First-principles data

crystal & symmetry & method & energy above hull (E_hull) [meV per atom] & E_coh [eV/atom] & crystal density [g/cc] \\
\hline
K3Li2PdF9 & P-3m1 & r²SCAN & 19 & 3.80 & 3.37 \\
Br2ClGeRb & P4/mmm & r²SCAN+rVV10 & 38 & 3.11 & 3.80 \\